{"formula": "amorphous B0.59C0.289N0.12:H (17 at.% H, ρ = 2.634 g/cm³)", "xc": "r²SCAN+rVV10", "remark": "a learned potential made the glass; the glass is under strong stress", "vibrational entropy at 300 K [k_B per atom]": 0.639, "phonon zero-point energy [meV atom⁻¹]": 170}
{"formula": "amorphous Ge–As–Se (28 at.% Ge, 29 at.% As and 43 at.% Se)", "xc": "r²SCAN+rVV10", "remark": "a learned potential made the glass", "vibrational entropy at 300 K [k_B per atom]": 4.67, "phonon zero-point energy [meV atom⁻¹]": 28.4}
{"formula": "Cu–Si glass (66 at.% Cu and 34 at.% Si)", "xc": "DFT-r2SCAN", "remark": "a learned potential made the glass; some cells are partly ordered", "vibrational entropy at 300 K [k_B per atom]": 3.86, "phonon zero-point energy [meV atom⁻¹]": 35.6}
{"formula": "amorphous Si-Zr-Mg-O-N (cation ratio Si:Zr:Mg = 57:22:21, N/(N+O) = 0.05)", "xc": "r²SCAN+rVV10", "remark": "a learned potential made the glass", "vibrational entropy at 300 K [k_B per atom]": 1.85, "phonon zero-point energy [meV atom⁻¹]": 91.1}
{"formula": "amorphous TaBiGeOx (Ta:Bi:Ge = 50:45:5)", "xc": "r²SCAN+rVV10", "remark": "a learned potential made the glass", "vibrational entropy at 300 K [k_B per atom]": 2.90, "phonon zero-point energy [meV atom⁻¹]": 63.0}
{"formula": "amorphous Si0.143B0.506N0.351:H (23 at.% H, ρ = 2.801 g/cm³)", "xc": "r²SCAN+rVV10", "remark": "a learned potential made the glass; the glass is under strong stress", "vibrational entropy at 300 K [k_B per atom]": 0.726, "phonon zero-point energy [meV atom⁻¹]": 168}
{"formula": "amorphous Sb24S28Te26Se22", "xc": "r²SCAN+rVV10", "remark": "a learned potential made the glass", "vibrational entropy at 300 K [k_B per atom]": 5.20, "phonon zero-point energy [meV atom⁻¹]": 24.9}
{"formula": "amorphous SnAlOx (Sn:Al = 60:40)", "xc": "r²SCAN+rVV10", "remark": "a learned potential made the glass", "vibrational entropy at 300 K [k_B per atom]": 2.02, "phonon zero-point energy [meV atom⁻¹]": 77.0}
{"formula": "amorphous TaTiWOx (Ta:Ti:W = 48:26:26)", "xc": "r²SCAN+rVV10", "remark": "a learned potential made the glass", "vibrational entropy at 300 K [k_B per atom]": 2.42, "phonon zero-point energy [meV atom⁻¹]": 73.4}
{"formula": "amorphous SiAlGeBOx (Si:Al:Ge:B = 40:25:22:13)", "xc": "r²SCAN+rVV10", "remark": "a learned potential made the glass; the cells have voids", "vibrational entropy at 300 K [k_B per atom]": 1.85, "phonon zero-point energy [meV atom⁻¹]": 98.2}
{"formula": "amorphous InSnSiOx (In:Sn:Si = 40:34:26)", "xc": "r²SCAN+rVV10", "remark": "a learned potential made the glass", "vibrational entropy at 300 K [k_B per atom]": 2.30, "phonon zero-point energy [meV atom⁻¹]": 75.5}
{"formula": "amorphous C55B40H5 at 2.449 g/cm³", "xc": "r²SCAN+rVV10", "remark": "a learned potential made the glass", "vibrational entropy at 300 K [k_B per atom]": 0.734, "phonon zero-point energy [meV atom⁻¹]": 151}
{"formula": "amorphous SiZnYNaOx (Si:Zn:Y:Na = 59:23:11:7)", "xc": "r²SCAN+rVV10", "remark": "a learned potential made the glass", "vibrational entropy at 300 K [k_B per atom]": 2.10, "phonon zero-point energy [meV atom⁻¹]": 88.6}
{"formula": "amorphous Si–C–O–H (11 at.% Si, 69 at.% C, 7 at.% O and 13 at.% H, ρ = 2.649 g/cm³)", "xc": "r²SCAN+rVV10", "remark": "a learned potential made the glass", "vibrational entropy at 300 K [k_B per atom]": 0.769, "phonon zero-point energy [meV atom⁻¹]": 169}
{"formula": "Mo–Nb glass (64 at.% Mo and 36 at.% Nb)", "xc": "DFT-r2SCAN", "remark": "a learned potential made the glass", "vibrational entropy at 300 K [k_B per atom]": 4.10, "phonon zero-point energy [meV atom⁻¹]": 30.1}
{"formula": "amorphous Hf-Lu-O-N (cation ratio Hf:Lu = 82:18, N/(N+O) = 0.5)", "xc": "r²SCAN+rVV10", "remark": "a learned potential made the glass", "vibrational entropy at 300 K [k_B per atom]": 2.60, "phonon zero-point energy [meV atom⁻¹]": 65.7}
{"formula": "amorphous Si89C6N5 at 2.272 g/cm³", "xc": "r²SCAN+rVV10", "remark": "a learned potential made the glass", "vibrational entropy at 300 K [k_B per atom]": 2.30, "phonon zero-point energy [meV atom⁻¹]": 64.8}
{"formula": "amorphous Ge–Sb–Se (31 at.% Ge, 16 at.% Sb and 53 at.% Se)", "xc": "r²SCAN+rVV10", "remark": "a learned potential made the glass", "vibrational entropy at 300 K [k_B per atom]": 5.03, "phonon zero-point energy [meV atom⁻¹]": 24.8}
{"formula": "amorphous Ge–Te–Se (47 at.% Ge, 27 at.% Te and 26 at.% Se)", "xc": "r²SCAN+rVV10", "remark": "a learned potential made the glass", "vibrational entropy at 300 K [k_B per atom]": 5.20, "phonon zero-point energy [meV atom⁻¹]": 23.4}
{"formula": "amorphous TaN (atomic ratio Ta:N = 75:25)", "xc": "DFT-r2SCAN", "remark": "a learned potential made the glass; some cells are partly ordered", "vibrational entropy at 300 K [k_B per atom]": 3.74, "phonon zero-point energy [meV atom⁻¹]": 43.1}
{"formula": "amorphous InSnAlOx (In:Sn:Al = 71:18:11)", "xc": "r²SCAN+rVV10", "remark": "a learned potential made the glass", "vibrational entropy at 300 K [k_B per atom]": 2.55, "phonon zero-point energy [meV atom⁻¹]": 64.8}
{"formula": "amorphous Ta83Al17 oxide", "xc": "r²SCAN+rVV10", "remark": "a learned potential made the glass", "vibrational entropy at 300 K [k_B per atom]": 2.36, "phonon zero-point energy [meV atom⁻¹]": 74.4}
{"formula": "amorphous In75Sn25 oxide", "xc": "r²SCAN+rVV10", "remark": "a learned potential made the glass", "vibrational entropy at 300 K [k_B per atom]": 2.63, "phonon zero-point energy [meV atom⁻¹]": 62.2}
{"formula": "amorphous Ge–Te–S (15 at.% Ge, 35 at.% Te and 50 at.% S)", "xc": "r²SCAN+rVV10", "remark": "a learned potential made the glass", "vibrational entropy at 300 K [k_B per atom]": 4.61, "phonon zero-point energy [meV atom⁻¹]": 33.1}
{"formula": "amorphous Al81Si19 oxide", "xc": "r²SCAN+rVV10", "remark": "a learned potential made the glass", "vibrational entropy at 300 K [k_B per atom]": 1.58, "phonon zero-point energy [meV atom⁻¹]": 94.2}
{"formula": "amorphous Al-Ba-O-N (cation ratio Al:Ba = 89:11, N/(N+O) = 0.43)", "xc": "r²SCAN+rVV10", "remark": "a learned potential made the glass", "vibrational entropy at 300 K [k_B per atom]": 1.72, "phonon zero-point energy [meV atom⁻¹]": 87.7}
{"formula": "amorphous AlHfSiOx (Al:Hf:Si = 41:34:25)", "xc": "r²SCAN+rVV10", "remark": "a learned potential made the glass", "vibrational entropy at 300 K [k_B per atom]": 1.94, "phonon zero-point energy [meV atom⁻¹]": 86.0}
{"formula": "Fe–Mo–B glass (64 at.% Fe, 13 at.% Mo and 23 at.% B)", "xc": "DFT-r2SCAN", "remark": "a learned potential made the glass", "vibrational entropy at 300 K [k_B per atom]": 3.02, "phonon zero-point energy [meV atom⁻¹]": 49.2}
{"formula": "amorphous InAlSnGaOx (In:Al:Sn:Ga = 38:29:17:16)", "xc": "r²SCAN+rVV10", "remark": "a learned potential made the glass", "vibrational entropy at 300 K [k_B per atom]": 2.25, "phonon zero-point energy [meV atom⁻¹]": 72.1}
{"formula": "amorphous B55C28H17 at 2.052 g/cm³", "xc": "r²SCAN+rVV10", "remark": "a learned potential made the glass", "vibrational entropy at 300 K [k_B per atom]": 0.800, "phonon zero-point energy [meV atom⁻¹]": 157}
{"formula": "amorphous SiAlYOx (Si:Al:Y = 68:21:11)", "xc": "r²SCAN+rVV10", "remark": "a learned potential made the glass", "vibrational entropy at 300 K [k_B per atom]": 1.79, "phonon zero-point energy [meV atom⁻¹]": 97.8}
{"formula": "amorphous Sb2S3", "xc": "r²SCAN+rVV10", "remark": "a learned potential made the glass", "vibrational entropy at 300 K [k_B per atom]": 4.47, "phonon zero-point energy [meV atom⁻¹]": 32.0}